First-principles data

Ag2TeS [Cmc21]; r2SCAN+rVV10; energy above hull 70 meV/atom; cohesive energy 2.99 eV/atom; states at Fermi level 0.11 per eV per atom; unenhanced Sommerfeld coefficient 1.00 mJ/(mol K²); density 6.43 g/cm³; formation energy with spin-orbit coupling -0.009 eV/atom
Y2Fe5Ni3B2 [P6mm]; r²SCAN; energy above hull 21 meV/atom; cohesive energy 5.11 eV/atom; states at Fermi level 0.39 per eV per atom; unenhanced Sommerfeld coefficient 11.0 mJ/(mol K²); density 7.03 g/cm³
Tb2Ni2Al [Immm]; r²SCAN; energy above hull 0.0 meV/atom; states at Fermi level 0.57 per eV per atom; unenhanced Sommerfeld coefficient 6.70 mJ/(mol K²); density 8.25 g/cm³
MgZr4InC2 [P-6m2]; r²SCAN; energy above hull 19 meV/atom; cohesive energy 5.94 eV/atom; states at Fermi level 0.61 per eV per atom; unenhanced Sommerfeld coefficient 11.44 mJ/(mol K²); density 5.83 g/cm³
Zn2(AsO4)(OH) [P-1]; r²SCAN; vibrational entropy (50 K) 13.5 J/(mol K); vibrational entropy (100 K) 46.8 J/(mol K); vibrational entropy (200 K) 113.4 J/(mol K); vibrational entropy (298 K) 169.2 J/(mol K); vibrational entropy (600 K) 293.4 J/(mol K); vibrational entropy (1000 K) 396.9 J/(mol K)
La2Ni5Zn2 [R-3m]; r²SCAN; energy above hull 46 meV/atom; cohesive energy 4.08 eV/atom; states at Fermi level 0.50 per eV per atom; unenhanced Sommerfeld coefficient 10.62 mJ/(mol K²); density 8.30 g/cm³
TiV2Ru5B2 [P4/mbm]; r²SCAN; energy above hull 80 meV/atom; cohesive energy 6.25 eV/atom; states at Fermi level 0.24 per eV per atom; unenhanced Sommerfeld coefficient 5.6 mJ/(mol K²); density 9.14 g/cm³
Ba2HoReO6 [Fm-3m]; r²SCAN; energy above hull 0.0 meV/atom; states at Fermi level 0.41 per eV per atom; unenhanced Sommerfeld coefficient 9.7 mJ/(mol K²); density 8.21 g/cm³; net moment without 4f moments 0.00 μB per formula unit; formation energy with spin-orbit coupling -2.937 eV/atom
Pr3NiGa10 [Pmmm]; r²SCAN; energy above hull 0.0 meV/atom; states at Fermi level 0.25 per eV per atom; unenhanced Sommerfeld coefficient 8.3 mJ/(mol K²); density 7.05 g/cm³
CaZrO2 [P6_3/mmc]; r2SCAN, quasi-harmonic to first order, at constant pressure, with the electrons' part, if any; heat capacity at constant pressure at 300 K by r2SCAN 82.0 J/(mol K)
Sr(BF4)3 [P63/m]; r²SCAN; isochoric heat capacity (50 K) 104 J/(mol K); isochoric heat capacity (100 K) 166 J/(mol K); isochoric heat capacity (200 K) 238 J/(mol K); isochoric heat capacity (298 K) 288 J/(mol K); isochoric heat capacity (600 K) 357 J/(mol K); isochoric heat capacity (1000 K) 382 J/(mol K)
TiPd4Zn2Sn [P4/mmm]; r²SCAN; energy above hull 101 meV/atom; cohesive energy 3.92 eV/atom; states at Fermi level 0.61 per eV per atom; unenhanced Sommerfeld coefficient 11.60 mJ/(mol K²); density 9.78 g/cm³; formation energy with spin-orbit coupling -0.509 eV/atom